Computed values

Task: estimate the DFT-PBEsol result for tetragonal SrMgSi3 (I-4m2) (lattice parameters set to SrMgAl3 values).
Answer: resistivity times mean free path, ρλ (along c) 24.40 10⁻¹⁶ Ω m²